Mn substituting for Ru (next to 3 Al, 1 Co, 7 Cu and 3 Ru) in Ru2CoCu4Al in R3m (1 in 8) was studied in MACE-MPA-0 (machine-learned potential), where its substitution energy E_sub equals -0.19 eV.
Within r2SCAN+rVV10, K6TeBr4 in Cmcm, no. 63 is found to have a mean K Bader volume of 23.3 Å³, a mean Te Bader volume of 70.2 Å³ and a mean Br Bader volume of 48.6 Å³.
Within r2SCAN+rVV10, amorphous Zr54Hf27Al19 oxide (remark: a learned potential made the glass; this method failed its lab check; its conductivities tend to be low) is found to have a κ at 300 K in the Allen-Feldman model of 0.954 W/mK and a 300 K thermal diffusivity of 0.379 mm²/s.
Within r²SCAN, La2MgPd3Si4 in P-4m2, no. 115 is found to have a volume-normalized absorption cross section of a small nanosphere in water (400–700 nm) of 19 μm²/μm³ and a volume-normalized absorption cross section of a small nanosphere in water (700–1350 nm) of 7.8 μm²/μm³.
Within r2SCAN+rVV10, Sr5In2Bi6 in Pbam is found to have a DOS at EF with SOC of 0.15 per eV per atom.
Sc3Sb2Se(103) surface in Immm, no. 71 was studied in r²SCAN, where its work function φ equals 3.65 eV.
Within r²SCAN, Ca3LaIn4 in R-3m, no. 166 is found to have a number of electrons in occupied 5p states per In atom of 2.5 and an occupied In 5p band centre relative to EF of -1.58 eV.
Zr2Pt2AlSb in I-42d, no. 122 was studied in r²SCAN, where its vibrational free energy F_vib at T = 50 K equals 31 meV atom⁻¹, its vibrational free energy F_vib at T = 100 K equals 28 meV atom⁻¹, its vibrational free energy F_vib at T = 200 K equals 10 meV atom⁻¹, its vibrational free energy F_vib at T = 298 K equals -20 meV atom⁻¹, its vibrational free energy F_vib at T = 600 K equals -152 meV atom⁻¹ and its vibrational free energy F_vib at T = 1000 K equals -386 meV atom⁻¹.